Calculated properties

crystal  symmetry  system  method  remark  result
La4Pd3Rh  P-1, #2  ε_biax = -2% in the (001) plane  DFT (PBEsol)  -  mean atomic volume 23.7 A^3/atom
Li10ZnP4S16  P1, #1  -  r²SCAN shifted to the HSE06 gap  -  E_onset (direct absorption, α = 1/μm) 4.12 eV; calculated absorption onset relative to the band gap 0.29 eV; E_onset (direct absorption, α = 10/μm) 4.84 eV; direct optical absorption coefficient α at λ = 589 nm 0.00 per μm; ideal solar cell efficiency for a 0.5 μm thick absorber with direct absorption only 0.0 %
SrW2O6  C2/m, #12  -  r²SCAN+U  -  maximum phonon wavenumber 780 1/cm; highest LO phonon frequency at Γ 772 1/cm; average phonon frequency 357 1/cm; Debye temperature from the first moment of the phonon density of states 684 K; largest phonon DOS gap 32 1/cm; zero-point energy 66.3 meV atom⁻¹
Hf2Ti2Cd2AlGa  Pmm2, #25  constrained to the Hf2Ti2In2AlGa lattice  r2SCAN meta-GGA  -  average nearest-neighbor distance 2.852 Å; mean Cd-site bond distance (CN = 12) 3.056 Å
chalcopyrite copper aluminum diselenide  -  temperature: 600, bands: hse06, carriers: holes, doping: 19  perturbation theory (r²SCAN)  -  ε∞ used in AMSET 7.0
MgZrSb  I4/mmm, #139  -  r2SCAN meta-GGA  -  free-carrier plasma energy without interband screening 4.37 eV; minimum Drude plasma frequency over polarization directions 1.26 eV; first (lowest) plasmon energy 15.70 eV; solar energy absorption of an opaque layer 53 %; daylight transmittance of a 10 nm film 40 %; width of the hyperbolic frequency range 0.71 eV
amorphous Al42Ba34B24 oxynitride with 11% N  -  -  r²SCAN with HSE06's shift  a learned potential made the glass  calculated Tauc band gap 4.642 eV; n(633 nm) 1.724
Cu2ZnSiTeSe3  Cm  -  r2SCAN meta-GGA  -  maximum longitudinal piezoelectric stress coefficient 0.05 C/m²; maximum longitudinal piezoelectric strain coefficient 0.7 pC/N; maximum shear piezoelectric response d_shear 1.4 pC/N; magnitude of the hydrostatic piezoelectric strain constant 0.4 pC/N; highest longitudinal piezoelectric coefficient g 7.2 mV m/N; largest electromechanical coupling k_t² 0.0 %
Cu2Al2Se3S  C2  Cu vacancy, in the growth that favours it most  r²SCAN with HSE06 band edges  -  E_f(q = 0, EF = E_VBM) 0.64 eV; E_f(q = -1, EF = E_VBM) 0.76 eV
film of anti-K2NiF4-type Ca4Bi2O(001) on orthorhombic GeSe(100)  -  -  r²SCAN+rVV10 with HSE06 band edges  -  hole barrier from Ca4Bi2O into GeSe 1.28 eV; electron barrier from GeSe into Ca4Bi2O 0.87 eV
zirconium diselenide  P-3m1, #164  temperature: 300  derived from AMSET without the carriers' screening of phonons (r²SCAN's bands fitted to HSE06's, with spin-orbit coupling), and from the phonons' Boltzmann equation (r²SCAN+rVV10)  -  peak n-type ZT at 600 K with the lattice thermal conductivity scaled from 300 K 0.24
Cr3Si-type Ta3Pt  -  -  DFT (PBEsol)  -  mean atomic volume 16.9 A^3/atom
melt-quenched amorphous Si-B-O-N (cation ratio Si:B = 95:5, N/(N+O) = 0.17)  -  -  r²SCAN+rVV10  a learned potential made the glass  density 2.367 g/cm^3; Young's modulus (Y) 92.361 GPa; mean cationic coordination number ⟨CN⟩ 3.948; bond length (mean) 1.640 Å; formation energy -2.533 eV per atom
Bi6MnTe10  R-3m, #166  -  r²SCAN+rVV10 and PBEsol+U  -  total (electronic + ionic) dielectric constant 67.9
Sc2W2C3  C2/m, #12  -  r2SCAN meta-GGA  -  magnetic moment 0.00 Bohr magnetons per atom
chalcopyrite silver aluminum sulfide  -  -  HSE06 hybrid DFT  -  electron effective mass m* 0.24 m₀
TiVP  Pnma, #62  (001) surface plane, Ti-terminated, with P beneath  r2SCAN meta-GGA  -  surface energy γ 2.54 J/m2
Ta3GaC  Cmcm  (130) surface  r2SCAN meta-GGA  -  workfunction 4.53 eV
SrCuCrS3  Cmcm  spins 120° spiral  DFT (PBEsol)  -  magnetic moment 0.00 Bohr magnetons per atom
VRh2Cu  Pmmn, #59  -  r2SCAN meta-GGA  -  44 component of the elastic stiffness tensor in Voigt notation 99.1 GPa; 55 component of the elastic stiffness tensor in Voigt notation 5.9 GPa; 66 component of the elastic stiffness tensor in Voigt notation 97.1 GPa
Y8PtTe4Se3  R-3m  -  r²SCAN+rVV10  -  wavelength of the dip in reflectivity 400 nm; reflectivity at the dip 21 %
C10H10Cl2N2O  P-1, #2  -  r²SCAN+rVV10 shifted to the HSE06 gap  -  E_onset (direct absorption, α = 1/μm) 4.86 eV; calculated absorption onset relative to the band gap 0.10 eV; E_onset (direct absorption, α = 10/μm) 5.07 eV; direct optical absorption coefficient α at λ = 589 nm 0.00 per μm; ideal solar cell efficiency for a 0.5 μm thick absorber with direct absorption only 0.0 %
HfCoGe  Pnma, #62  -  r2SCAN meta-GGA  -  average Bader charge of Hf 1.60 e; average Bader charge of Co -0.56 e; average Bader charge of Ge -1.03 e
ordered BaTe0.25S0.75  Cmmm, #65  -  r²SCAN+rVV10  -  mean atomic volume 35.2 A^3/atom
KAgBaCl4  P21/m, #11  -  r²SCAN+rVV10  -  density of states effective mass for electrons 0.49 m₀; effective density of states for electrons at T = 300 K 8.7e+18 cm^-3; energy offset of the second conduction band from the first 1.16 eV; hole effective mass mh* 2.3 m₀; DOS effective mass m*_DOS (holes) 6.5 m₀; VB effective density of states at 300 K 4.1e+20 cm^-3
ζ-Fe2N-type W2C(101) with an orthorhombic Ag3Sn(001) overlayer  -  -  r²SCAN+rVV10  -  work of separation (WoS) 2.76 J/m2; shortest interatomic distance across the interface 2.31 Å; work function of Ag3Sn minus that of W2C 0.10 eV
C3H9N3O2  P212121, #19  -  HSE06 hybrid DFT  -  calculated band-gap energy 6.35 eV
Zr2SbSe2  R-3m, #166  -  r²SCAN+rVV10  -  occupied Se 4p band center relative to the Fermi level -3.59 eV
film of chalcopyrite AgAlTe2(101) on tetragonal CdZnTe2(100) [zincblende (110)]  -  -  r²SCAN+rVV10 with HSE06 band edges  -  hole barrier from AgAlTe2 into CdZnTe2 -0.14 eV; electron barrier from CdZnTe2 into AgAlTe2 0.30 eV
CaLa3S4  Cmmm, #65  -  r2SCAN meta-GGA  -  wavelength of the dip in reflectivity 390 nm; reflectivity at the dip 6 %
Ba5PbNb2S10  Fmm2, #42  -  r2SCAN meta-GGA  the magnetic order is undecided  max. atomic moment 0.19 μ_B; volume magnetization μ0M 0.00 T; magnitude of the spin polarization at the Fermi level 0.00 %; energy by which FM order is favored over the best competing order -2 meV per magnetic atom
glaserite-type K3LuV2O8  -  n-type carriers  r²SCAN with spin–orbit coupling  -  highest power factor normalised by the relaxation time at 300 K 9.4 ×10¹⁰ W/(m K² s); highest power factor normalised by the relaxation time at 600 K 21 ×10¹⁰ W/(m K² s); highest power factor normalised by the relaxation time at 900 K 26 ×10¹⁰ W/(m K² s)